ordered Ge0.7Si0.3 (No. 44)
functional: DFT (PBEsol)
cell volume: 440.6 Å³
number of atoms in the cell: 20

InSc2YN4 (No. 65)
functional: HSE06 hybrid DFT
unit cell volume (16 atoms): 199.5 Å³

KClO4 (No. 15)
functional: r2SCAN meta-GGA
volume of the conventional unit cell (Z = 4): 352.1 Å³

Ti2ZrSSe5 (No. 8)
functional: optB88-vdW
volume of the conventional unit cell: 420.3 Å³
number of atoms in the cell: 18
volume per atom: 23.35 Å³